Calculated properties

MnSeO5 (space group #15)
functional: r²SCAN
volume of the unit cell (28 atoms): 336.0 Å³

GaAlBAs3 (space group #44)
functional: LAK
cell volume: 244.1 Å³
number of formula units Z: 2

WMoTe4 (space group #187)
functional: r2SCAN+rVV10
cell volume: 154.1 Å³
number of formula units Z: 1

ferroelectric sodium nitrite
functional: HSEsol
volume of the conventional unit cell (8 atoms): 103.6 Å³

Pb4MnS2Te3 (space group #12)
functional: PBEsol
cell volume V: 565.4 Å³
number of atoms in the cell: 20
volume per atom: 28.27 Å³

CuAl (space group Pm-3m)
functional: PBE
unit cell volume: 26.81 Å³
number of atoms in the cell: 2
volume per atom: 13.40 Å³

Sn3Ge8C (space group #156)
functional: GFN1-xTB (tight binding)
unit cell volume: 290.1 Å³
number of formula units Z: 1
volume per atom: 24.17 Å³

Na2AlBC2 (space group P-6m2)
functional: MACE-MPA-0 (machine-learned potential)
conventional cell volume: 74.51 Å³
number of atoms in the cell: 6
volume per atom: 12.42 Å³